| formula | symmetry | theory | linear specific heat coefficient [mJ/(mol K²)] |
|---|---|---|---|
| ZrNbB4 | P6/mmm | PBEsol with the coupling to phonons | 4.27 |